* Cs3LaF7 in #8: r²SCAN average volume per atom 25.0 Å³/atom
* HfMo3CN3 in #38: PBEsol lowest zone-centre optic mode frequency (negative when imaginary) 47.08 cm^-1
* C12H14Cl2N2Zn in #15: r2SCAN+rVV10 density-of-states mass of conduction electrons 3.8 m_0, effective conduction band density of states (300 K) 1.9e+20 cm⁻³, energy separation to the next conduction band 0.00 eV, effective mass (holes) 4.5 m_0, density of states effective mass of holes 6.7 m_0, effective density of states in the valence band at 300 K 4.4e+20 cm⁻³
* C15H15Br2Cu2N3O3 in #2: r2SCAN+rVV10 electron effective mass 11.00 m_0
* La4P2Se in #166: r2SCAN+rVV10 enthalpy of formation -1.70 eV atom⁻¹
* Sr2BiAlSe5 in #36: r2SCAN+rVV10 density-of-states mass of conduction electrons 2.0 m_0, effective conduction band density of states (300 K) 7.1e+19 cm⁻³, energy separation to the next conduction band 0.00 eV, effective mass (holes) 0.85 m_0, density of states effective mass of holes 1.4 m_0, effective density of states in the valence band at 300 K 4.2e+19 cm⁻³
* Pb3In2Cl8 in #12: r2SCAN+rVV10 shifted to the HSE06 gap long-wavelength refractive index 2.03, ε_∞ 4.13, index of refraction at 589 nm 2.14, birefringence in the long-wavelength limit 0.014, optical birefringence at 589 nm 0.033, Abbe value 12
* Bi4Te3Se3 in #160: GW (G0W0 from r2SCAN) calculated smallest direct gap 0.68 eV, quasiparticle weight at the valence band maximum 0.76, Z(CBM) 0.78
* Y3Rh2IrIn3 in #189: r²SCAN product of resistivity and electron mean free path along the least favourable axis 28.5 ×10⁻¹⁶ Ω m²
* Ta4MoAs4 (210) surface in #87: r²SCAN vacuum work function 3.90 eV
* BaNi2V2O8 in R-3, (01-12) surface, ending in O over Ni: r2SCAN+U E_SS − E_V (filled surface states) 0.14 eV, tensile surface stress τ averaged over in-plane directions 0.4 N/m
* Mg6Si2N (111) surface in #225, terminated by Mg3Si over N: r²SCAN vacuum work function 3.94 eV
* C8H6O5Zn in C2/c: r2SCAN+rVV10 zz component of the Zn electric-field-gradient tensor in its principal axis system -5.55 ×10²¹ V/m², asymmetry parameter η of the Zn EFG tensor 0.50, abs(C_Q) for Zn 16.4 MHz, highest-frequency Zn NQR line 4.70 MHz
* LaMgPdZn2 in Imm2: r²SCAN C_abs/V of a small sphere in water (400–700 nm) 23 μm²/μm³, C_abs/V of a small sphere in water (700–1350 nm) 4.3 μm²/μm³
* HoSI in Pmmn, at 600 K: r2SCAN+rVV10 κ_lat 1.1 W/(m·K), phonon thermal conductivity of the isotopically pure crystal 1.1 W/(m·K), lattice thermal conductivity of a polycrystal with 100 nm grains 0.92 W/(m·K), thermal diffusivity due to phonons 0.87 mm²/s, C_V per unit volume 1.22 MJ/(m³ K), heat-capacity-weighted phonon–phonon linewidth in per cent of frequency 4.7
* AlGaSnBi2 in P4/nmm, 1 + 1 superlattice: PET-OMAD-S (machine-learned potential) enthalpy of formation 0.13 eV atom⁻¹
* I4/m Ti4O5(100) on P4mm PbTiO3(100): r2SCAN+rVV10 (remark: this method failed a lab check: work of separation) W_sep 2.36 J m-2
* Sc5TaIr6 in #71: r²SCAN interband imaginary permittivity ε″ at 0.5 eV 34, interband imaginary permittivity ε″ at 0.75 eV 32, interband imaginary permittivity ε″ at 1 eV 27, interband imaginary permittivity ε″ at 1.25 eV 30, interband imaginary permittivity ε″ at 1.5 eV 30, interband imaginary permittivity ε″ at 2 eV 16
* AcGaF6 in #166, at 12 GPa: HSE06 lowest zone-centre optic mode frequency (negative when imaginary) -104.4 cm^-1
* LaMg4Si2 in P42/mnm: r²SCAN elastic constant C11 109 GPa, elastic constant C12 27.5 GPa, elastic constant C13 35.1 GPa, elastic constant C33 127 GPa, elastic constant C44 47.4 GPa, elastic constant C66 43.6 GPa
* ZrNbWPd in #71, +2% [010] uniaxial strain: r²SCAN lowest zone-centre optic mode frequency (negative when imaginary) 49.93 cm^-1
* Ta2Si in #62: r²SCAN average volume per atom 16.2 Å³/atom
* CsNa2SbBr6 in #146: r2SCAN+rVV10 shifted to the HSE06 gap E_onset (direct absorption, α = 1/μm) 3.93 eV, calculated absorption onset relative to the band gap 0.01 eV, E_onset (direct absorption, α = 10/μm) 3.93 eV, direct contribution to the absorption coefficient at 589 nm 0.00 per μm, ideal solar conversion efficiency of a 0.5 micron thick PV cell without phonon-assisted absorption 0.1 %
* In5P4Sb in #119: GFN1-xTB (tight binding) average volume per atom 27.9 Å³/atom
* Ni2Si3 in #194, Ni-site Pt, 1/12 substitution: r2SCAN+rVV10 average DOS within approximately ±0.4 eV of the Fermi level 0.261 states/eV per atom
* BaZn4Ga2 in Cmmm: r²SCAN average volume per atom 19.7 Å³/atom
* AlSI (10-2) surface in #11: r²SCAN specific surface energy 0.03 J m-2
* orthorhombic BeSiN2(100) on top of monoclinic Ga2O3(100): r2SCAN+rVV10 W_sep 1.63 J m-2, smallest cross-interface atomic separation 1.70 Å, interfacial dipole shift 0.681 eV
* LiGd2RhO6 in #14: r²SCAN product of resistivity and electron mean free path along the least favourable axis 238 ×10⁻¹⁶ Ω m², spin polarization of the current 100 %
* AgZn3 in P63/mmc: r²SCAN enthalpy of formation -0.03 eV atom⁻¹
* VSb2Se4 in #12: HSE06 calculated smallest direct gap 1.24 eV
* LaPtSi2 in #63: r²SCAN energy below which phonons contribute half of the electrical resistivity at 77 K 14 meV